Computed values

## BeIn2Te4 in I-4
r2SCAN+rVV10 results
remark: with a line 70% as strong at 129 cm⁻¹
Raman shift of the strongest line above 50 cm⁻¹: 103 cm⁻¹